Ir2Si (Pnma) was studied in DFT (r2SCAN), where its heat capacity C_p at 300 K equals 70.2 J/(mol K), its specific heat (300 K) equals 0.170 J/(g K) and its electronic contribution to the heat capacity equals 0.9 J/(mol K).